| formula | symmetry | method | result |
|---|---|---|---|
| AgRbK2OI2 | I4mm | HSE06 | unit cell volume 502.5 Å³; number of formula units Z 2 |
| YPbNI2 | P-6m2 | rVV10 | unit cell volume 150.2 Å³; number of atoms in the cell 5; volume per atom 30.05 Å³ |
| VNbO4 | Cmmm | GGA-PBEsol | cell volume 129.7 Å³; number of atoms in the cell 12 |
| SrIn | Pm-3m | r²SCAN | cell volume V 66.84 Å³; number of formula units Z 1 |
| RbGd3O4F2 | P21/m | HSE06 | cell volume (Z = 2) 325.2 Å³ |
| α-PbO2-type GeO2 | Pbcn | HSE06 | cell volume V (Z = 4) 109.0 Å³ |
| PbAcSnF7 | R3m | r2SCAN+rVV10 | unit cell volume (hexagonal axes, 30 atoms) 461.7 Å³ |
| MnIrGa | I-4m2 | r²SCAN | cell volume V 101.6 Å³; number of atoms in the cell 6; volume per atom 16.94 Å³ |
| Sr2MnO2Cl2 | I4/mmm | r2SCAN+rVV10 | unit cell volume 256.6 Å³; number of formula units Z 2 |
| NaSr4SiS4 | Ccce | r²SCAN | unit-cell volume (Z = 16) 4296 Å³ |
| Co4Pt3 | I4/mmm | EAM (force field) | volume of the conventional unit cell (14 atoms) 176.5 Å³ |
| RbBaTaNb4O9 | P4mm | r²SCAN | volume of the conventional unit cell 211.5 Å³; number of formula units Z 1; volume per atom 13.22 Å³ |
| NaZn2InS4 | Cm | MACE-MPA-0 (machine-learned potential) | unit cell volume 373.7 Å³; number of atoms in the cell 16 |
| Ag5CoAl4 | P4/mmm | GGA-PBEsol | cell volume V 155.3 Å³; number of atoms in the cell 10; volume per atom 15.53 Å³ |
| Ru2ZrIn | Fm-3m | r²SCAN | unit-cell volume (16 atoms) 268.3 Å³; volume per atom 16.77 Å³ |
| LaYTe3 | Pnma | r2SCAN+rVV10 | volume of the conventional unit cell (20 atoms) 645.6 Å³ |
| SiS2 | P6222 | GGA-PBEsol | volume of the conventional unit cell 234.3 Å³; number of formula units Z 3 |
| Cs3Cd2PuBr9 | P-3m1 | r2SCAN+U | cell volume V 553.5 Å³; number of atoms in the cell 15 |
| B7N6Sb | R3m | r²SCAN | unit cell volume (hexagonal axes) 322.8 Å³; number of formula units Z 3; volume per atom 7.686 Å³ |
| RbSc2Br7 | Cmmm | MS0 | cell volume 645.5 Å³; number of formula units Z 2 |
| orthorhombic perovskite yttrium scandate | - | r²SCAN | unit cell volume (Z = 4) 245.4 Å³ |
| HfAg | P4/nmm | GGA-PBEsol | unit cell volume 75.32 Å³; number of formula units Z 2; volume per atom 18.83 Å³ |
| Cs2RbScF6 | Fm-3m | SOGGA | unit cell volume 810.2 Å³; number of atoms in the cell 40 |
| rock-salt strontium selenide | - | optB86b-vdW | volume of the unit cell 242.8 Å³; number of formula units Z 4; volume per atom 30.35 Å³ |